Computed values

crystal; symmetry; method; result
LaGe₂ (lanthanum digermanide); I4/mmm; PBEsol; "unit cell volume 153.9 Å³; number of atoms in the cell 6; volume per atom 25.65 Å³"
Y₂Sc₃O₇; C2/m; r2SCAN; cell volume (24 atoms) 284.2 Å³
RhCo₂Ni₈; C2/m; PET-OMat-S (machine-learned potential); unit cell volume (Z = 2) 245.2 Å³
MgZn; Pm-3m; PBEsol; "conventional cell volume (2 atoms) 33.85 Å³; volume per atom 16.93 Å³"
CsNaCu₂Se₄; P-42₁m; r²SCAN+rVV10; "unit-cell volume 414.4 Å³; number of formula units Z 2"
Hf₆C; P-31m; BEEF-vdW; unit cell volume (7 atoms) 141.5 Å³
InGa₃P₂As₂; Cm; r2SCAN; "unit-cell volume (16 atoms) 364.7 Å³; volume per atom 22.80 Å³"
CuC₂NH₂Br; P-1; PET-OMAD-S+D3(BJ) (machine-learned potential); unit cell volume (Z = 2) 175.2 Å³
HfTiNbN₃; I4mm; MACE-MPA-0 (machine-learned potential); "cell volume 130.6 Å³; number of atoms in the cell 12; volume per atom 10.89 Å³"
In4Sn4Bi3Sb; P-43m; PBEsol; "unit cell volume (12 atoms) 387.0 Å³; volume per atom 32.25 Å³"
RuAsSe; P2₁/c; PBEsol; "cell volume V (12 atoms) 207.8 Å³; volume per atom 17.31 Å³"
Sr₇PbCu₈O₁₆; I4/mmm; r²SCAN+U; "unit cell volume (64 atoms) 850.6 Å³; volume per atom 13.29 Å³"